r2SCAN meta-GGA gives MoO7SeZn2 (space group P2_1) a max. EO coefficient rij of 2.57 pm/V, a (n³r)_max of 17.7 pm/V and a maximum electro-optic figure of merit n³r/ε (ε along the field) of 2.03 pm/V.